DFT results

1. Hf3O [P-31m]: PBEsol magnetic moment 0.00 μB/formula unit
2. Fe₂CoNi [P4/mmm]: revPBE magnetic moment 8.15 μB/formula unit
3. ZrRu₂N [P4/nmm]: vdW-DF2 (remark: another spin order may be lower) magnetic moment 0.62 μB/formula unit
4. PbSeO4 [Pmn21]: r²SCAN magnetic moment 0.00 μB/formula unit
5. Ta2NbOs [Fm-3m]: r²SCAN magnetic moment 0.00 μB/formula unit
6. Sr₄GeSiB₄O₁₄ [P1]: r²SCAN magnetic moment 0.00 μB/formula unit
7. InSi₂P [Cmcm]: r²SCAN+rVV10 magnetic moment 0.00 μB/formula unit
8. MoSe [P2₁/m]: r²SCAN+rVV10 magnetic moment 0.00 μB/formula unit